First-principles data

| crystal | space group | system | functional | result |
|---|---|---|---|---|
| ScRuGa5 | P4/mmm | - | r²SCAN | L* value 76; a* 1; b* value 0.00; CIELAB chroma C* 1 |
| Rb2ThCl4F2 | C2/m | - | r2SCAN+rVV10 | average electron effective mass 12.00 m_e |
| Cu3CrS4 | P-43m | - | r²SCAN | mean phonon frequency ⟨ω⟩ for Cu atoms 135 cm^-1; mean phonon frequency ⟨ω⟩ for Cr atoms 285 cm^-1; mean phonon frequency ⟨ω⟩ for S atoms 274 cm^-1 |
| monoclinic CdCu₂GeS₂Se₂ | C2 | Sb replacing Ge, in the growth that favours it most | r2SCAN with HSE06 band edges | E_form (EF at midgap) 1.22 eV |